Within r2SCAN, AsMg2Pd3 (No. 166) is found to have a conventional cell volume (hexagonal axes) of 299.6 Å³ and a number of formula units Z of 3.

Within r2SCAN, Ga2OSc4 (No. 139) is found to have a conventional cell volume (Z = 2) of 258.6 Å³.